DFT results

According to GGA-PBEsol, Cd3HgSSeTe2 in Cm has a Hill-averaged shear modulus G_H of 14.02 GPa, a Young's modulus (Voigt–Reuss–Hill average) of 38.26 GPa, a highest zone-center phonon frequency of the computed cell of 246.4 cm-1, an enthalpy of mixing ΔH_mix from the P-42m end members Cd4SSeTe2 and Hg4SSeTe2 of 2.618 meV/atom, an isotropic Poisson ratio (VRH) of 0.364 and a longitudinal wave speed c_L in a polycrystal of 3.252 km/s. According to MACE-MPA-0 (machine-learned potential), Pt3Se6S2 in P1 has a Hill-averaged shear modulus G_H of 34.47 GPa, a Young's modulus (Voigt–Reuss–Hill average) of 86.61 GPa, a highest zone-center phonon frequency of the computed cell of 300.4 cm-1, an isotropic Poisson ratio (VRH) of 0.256, a longitudinal wave speed c_L in a polycrystal of 3.568 km/s and a transverse acoustic velocity v_T in polycrystalline form of 2.042 km/s.